According to WC, Zn₅SSe₄ (R3m, #160) has a cell volume V (hexagonal axes) of 651.8 Å³, a number of formula units Z of 3 and a volume per atom of 21.73 Å³.